First-principles data

crystal  symmetry  case  functional  remark  result
ordered In0.5Al0.5Sb(112)  P-4m2, No. 115  top layer InAlSb2, then InAlSb2, from the bulk band edges  DFT-HSE06  -  surface ionisation energy 4.97 eV
Bi2CaO6  P42/mnm, No. 136  T/K = 600  DFT-r2SCAN  -  frequency at 50% cumulative lattice thermal conductivity for 100 nm grains 66 cm^-1; frequency at 90% cumulative lattice thermal conductivity for 100 nm grains 197 cm^-1
Zn2AgBa  Fm-3m, No. 225  -  DFT-PBEsol  -  lowest Γ-point phonon frequency excluding acoustic modes (imaginary reported as negative) 57.13 cm^-1
RhCe2N3  Immm, No. 71  -  DFT-r2SCAN  -  Re εr at 633 nm wavelength -0.52; ε2 at 633 nm 16
Ta2CaLi2O7  Pnma, No. 62  -  r²SCAN shifted to the HSE06 gap  -  static refractive index n(0) 1.99; ε∞ 3.98; index of refraction n for 589 nm light 2.04; static electronic birefringence 0.046; refractive-index anisotropy at 589 nm 0.046; Abbe value 33
YSrF5  C2/c, No. 15  Mn substituting for Y  r²SCAN with HSE06 band edges  -  unpaired-spin count for q = +4 4; unpaired-spin count for q = +1 3; unpaired-spin count for q = 0 4; unpaired-spin count for q = -1 5; unpaired-spin count for q = -2 4
MgAsP  I212121  1 + 1 superlattice  SG4  -  electron effective mass m* 0.17 m₀
ZnLaCsTe3  Cmcm, No. 63  bands: r2scan, direction: fastest, kelvin: 300, field: 100, length: 50  Monte Carlo on r²SCAN's valleys  with couplings borrowed from higher states  peak drift velocity vp of electrons 0.59 10⁷ cm/s; field required for 90% of maximum electron velocity 91 kV/cm; electron peak-velocity field 120 kV/cm; electron velocity roll-off from the peak field Ep to 2E_p 21 %; electron vd (100 kV/cm) 0.56 10⁷ cm/s; electron ⟨E⟩ at 100 kV/cm 0.125 eV
NpKO4  P21/c, No. 14  -  r²SCAN shifted to the HSE06 gap + SOC  -  direct optical absorption onset E_onset at 1 μm⁻¹ 2.99 eV; calculated optical absorption onset relative to Eg 0.12 eV; direct optical absorption onset E_onset at 10 μm⁻¹ 3.68 eV; direct absorption coefficient at 589 nm 0.00 per μm; limiting efficiency of a 0.5-micrometre-thick solar cell based on the direct absorption spectrum 4.8 %
Mg5B3O9F  Pnma, No. 62  -  r²SCAN with HSE06 band edges  only lower bounds  p-type limit of EF − EV 0.86 eV; n-type doping limit (E_CBM − EF) 2.05 eV
melilite-type Be2Nd2SiO7  -  T/K = 300  DFT-r2SCAN  -  lattice thermal conductivity along the a axis 8.4 W/m-K; phonon thermal conductivity along b 8.4 W/m-K; κ_lat (c axis) 9.4 W/m-K
Nb3NiS6  P6322, No. 182  -  DFT-r2SCAN  -  modulus of rigidity 63 GPa; elastic modulus 153 GPa
InFe4Zr  F-43m, No. 216  -  DFT-r2SCAN  -  absorption cross section per particle volume (C_abs/V) for a small sphere immersed in water, 400 to 700 nm 15 μm²/μm³; absorption cross section per particle volume (C_abs/V) for a small sphere immersed in water, 700 to 1350 nm 5.4 μm²/μm³
Sn2Al3RhY3  P-62m, No. 189  -  SevenNet-0 (machine-learned potential)  -  lowest Γ-point phonon frequency excluding acoustic modes (imaginary reported as negative) 65.54 cm^-1
NbSe2ICl  P-1  -  r²SCAN+rVV10  -  energy cost of exfoliation per unit area (ΔE_exf) 15.8 meV/Å^2; per-atom exfoliation energy 63 meV/atom; interlayer binding energy for an energetically more favourable stacking 16.0 meV/Å^2
GdOAt  P4/nmm, No. 129  -  r²SCAN+rVV10  -  electron DOS mass mde 8.7 m₀; effective conduction band density of states (300 K) 6.4e+20 cm^-3; energy distance to the next-lowest conduction band with the same spin orientation 0.02 eV; hole effective mass mh* 0.60 m₀; m*_DOS,h 3.3 m₀; NV (300 K) 1.5e+20 cm^-3
SbI5F6  P-1, No. 2  -  r²SCAN+rVV10  -  number of 5s electrons per antimony atom in filled states 0.6; occupied Sb 5s band center relative to the valence band maximum -9.66 eV; number of 5p electrons per antimony atom in filled states 0.8; occupied Sb 5p band center relative to the valence band maximum -6.49 eV; number of 5p electrons per iodine atom in filled states 4.7; occupied I 5p band center relative to the valence band maximum -2.18 eV
K3Na2I5  Immm  (100) surface, 9.5 Å film  DFT-HSE06  -  surface ionisation energy 6.12 eV
Pd5Fe  P-62m, No. 189  -  DFT-r2SCAN  -  ⟨q_Bader⟩(Fe) 0.86 e; ⟨q_Bader⟩(Pd) -0.17 e
Cu5S4  I-42m, No. 121  -  DFT-r2SCAN  -  unscreened Drude plasma energy 4.03 eV; lowest of the three principal unscreened plasma energies 3.80 eV; ħω of the lowest plasmon 2.11 eV; width of the transparency window above the plasmon 0.23 eV; −ε′/ε″ (633 nm) 1.7; solar absorptivity of the opaque material 41 %
Th2S5  Pbcn, No. 60  -  r²SCAN shifted to the HSE06 gap  -  direct optical absorption onset E_onset at 1 μm⁻¹ 2.78 eV; calculated optical absorption onset relative to Eg 0.04 eV; direct optical absorption onset E_onset at 10 μm⁻¹ 2.81 eV; direct absorption coefficient at 589 nm 0.00 per μm; limiting efficiency of a 0.5-micrometre-thick solar cell based on the direct absorption spectrum 7.2 %
Au2Pt7Y3  R-3m, No. 166  -  DFT-r2SCAN  -  formation energy -0.93 eV/atom
TiAl2CaO6  C2/c, No. 15  -  DFT-r2SCAN  -  mh at 8° to [001] 6.0 m₀; effective mass of holes at 8° to the bc-plane normal 11 m₀; b-axis hole effective mass 27 m₀
KCsC4N6  C2/c, No. 15  -  DFT-r2SCAN  -  energy above the ground-state hull 124 meV/atom; crystal binding energy relative to isolated atoms 5.19 eV/atom; theoretical density 2.27 g cm⁻³